GGA-PBEsol run on Y3InPN3 (P4/mmm, no. 123) finished: unit-cell volume = 128.6 Å³, number of atoms in the cell = 8, volume per atom = 16.08 Å³
GGA-PBEsol run on KNaO (P3m1, no. 156) finished: unit-cell volume = 59.87 Å³, number of formula units Z = 1
r²SCAN run on AgMg3Te4 (P-43m, no. 215) finished: unit-cell volume = 267.0 Å³, number of formula units Z = 1
r²SCAN run on NiZn2Al (P4/mmm) finished: unit-cell volume = 51.20 Å³, number of formula units Z = 1, volume per atom = 12.80 Å³